The (001) surface plane of Er3FeSi3 (#12) (top layer ErSi, then ErSi) was studied in r2SCAN meta-GGA, where its E$_{vac}$ − E$_{F}$ equals 3.12 eV.
A free-standing 2D crystal of Mo$_{3}$Ta$_{2}$S$_{10}$ (Cm) (1L nanosheet) was studied in rVV10, where its E$_{vac}$ − E$_{F}$ equals 5.99 eV.